ZrAl in P4/mmm was studied in the RPA on formation and cohesion (on PBEsol's orbitals), where its RPA atomization energy per atom equals 5.07 eV per atom.